Simulation summary

Crystal  Space group  Method  Result  observed
Na2BaSi2O6  P21  DFT-r2SCAN  phonon cut-off frequency ν_max 1099 cm^-1; highest zone-center longitudinal optical phonon frequency 1099 cm^-1; first moment of the normalized phonon density of states 408 cm^-1; Debye temp. (from avg. phonon frequency) 783 K; largest gap in the vibrational density of states (VDOS) 137 cm^-1; E_ZPE 75.9 meV atom⁻¹  -
marcasite-type nickel diselenide  Pnnm  DFT-r2SCAN  phonon cut-off frequency ν_max 264 cm^-1; first moment of the normalized phonon density of states 160 cm^-1; Debye temp. (from avg. phonon frequency) 308 K; largest gap in the vibrational density of states (VDOS) 20 cm^-1; E_ZPE 29.8 meV atom⁻¹; gravimetric heat capacity at constant volume (298 K) 0.327 J/(g K)  NiSe2 (Pa-3): Debye temperature = 297 K (calorimetric)
La2Cu4Al3Sn  P-4m2  DFT-r2SCAN  density of states at the Fermi energy 0.55 per eV per atom  -
GaAlS3  Cc  GW (G₀W₀@r2SCAN)  computed band-gap energy 3.99 eV  -